- CsCl (CsCl type, Pm-3m, Z = 1): volume of the conventional unit cell (lab-measured) 69.68 Å³, or 34.84 Å³ per atom